First-principles data

- NaCl₂F [P4/mmm]: LAK unit cell volume (Z = 1) 79.42 Å³